Computed values

Formula	Space group	Functional	Remark	Result
orthorhombic NbTe3	Cmcm, no. 63	r²SCAN+rVV10	metallic, and in good metals electrons carry most of the heat	electronic thermal conductivity at 300 K from the Wiedemann–Franz law (r2SCAN) 12 W m-1 K-1; ratio of bulk modulus to shear modulus 1.65; longitudinal elastic wave velocity (vl) 3.26 km s⁻¹; S-wave velocity VS 1.88 km s⁻¹; vm 2.09 km s⁻¹; TD 208 K; theoretical minimum κL 0.44 W m-1 K-1
tetragonal Ga4La	I4/mmm, no. 139	r2SCAN meta-GGA	metallic, and in good metals electrons carry most of the heat	electronic contribution to the thermal conductivity at 300 K (Wiedemann–Franz law) 29 W m-1 K-1; ratio of bulk modulus to shear modulus 3.41; longitudinal elastic wave velocity (vl) 3.87 km s⁻¹; S-wave velocity VS 1.78 km s⁻¹; vm 2.00 km s⁻¹; TD 218 K; theoretical minimum κL 0.55 W m-1 K-1
CrB-type CoTh	-	r2SCAN meta-GGA	metallic, and in good metals electrons carry most of the heat	electronic contribution to the thermal conductivity at 300 K (Wiedemann–Franz law) 41 W m-1 K-1; ratio of bulk modulus to shear modulus 4.63; longitudinal elastic wave velocity (vl) 3.37 km s⁻¹; S-wave velocity VS 1.38 km s⁻¹; vm 1.56 km s⁻¹; TD 170 K; theoretical minimum κL 0.46 W m-1 K-1
tetragonal CaPd2Si2	I4/mmm, no. 139	r2SCAN meta-GGA	metallic, and in good metals electrons carry most of the heat	electronic contribution to the thermal conductivity at 300 K (Wiedemann–Franz law) 40 W m-1 K-1; ratio of bulk modulus to shear modulus 2.46; longitudinal elastic wave velocity (vl) 5.46 km s⁻¹; S-wave velocity VS 2.81 km s⁻¹; vm 3.14 km s⁻¹; TD 361 K; theoretical minimum κL 0.92 W m-1 K-1